DFT results

At the r²SCAN level, KNa2NiO2 (P21/c) shows a cell volume V (24 atoms) of 394.3 Å³. At the r²SCAN level, tetragonal manganese nickel nitride (Mn$_{3}$NiN) (No. 123) shows a cell volume V of 59.40 Å³ and a number of formula units Z of 1. At the r2SCAN+U level, tavorite lithium cobalt fluorosulfate shows a cell volume V (Z = 2) of 177.4 Å³. According to LDA, rhombohedral RbBrCl$_{2}$ (No. 166) has a cell volume V (hexagonal axes) of 322.2 Å³, a number of formula units Z of 3 and a volume per atom of 26.85 Å³.